DFT results

Formula & Symmetry & Theory & Result \\
\hline
MgCdZn$_{4}$O$_{6}$ & Cm, monoclinic & DFT-PBEsol & unit cell volume 298.3 Å³; number of formula units Z 2 \\
SrMg$_{2}$Pd & Cmcm, orthorhombic & DFT (r2SCAN) & unit cell volume (Z = 4) 406.4 Å³ \\
In$_{5}$AlP$_{4}$Sb$_{2}$ & P3m1, trigonal & r2SCAN+SOC & unit cell volume 332.8 Å³; number of atoms in the cell 12 \\
Ac$_{2}$NiCoO$_{6}$ & R$\bar{3}$, rhombohedral & PBE+U & unit cell volume (hexagonal axes, 30 atoms) 371.4 Å³ \\